First-principles data

* SnS grown in a hydrogen ambient (10^−4 bar, 500 °C, anion share 1) with Na at a doping level of 10^19.6 cm⁻³ and given a post-growth anneal at 350 °C: r2SCAN (remark: hydrogen from H2 or its compound with the anion, whichever gives it the lower chemical potential; in holes, at the solubility limit) log10 doping limit (cm⁻³) 20.48